1. θ-alumina (space group C2/m, monoclinic), N-Hf pair (NO–HfAl): DFT-HSE06 (remark: shallow levels aren't counted) lowest stable charge -2 e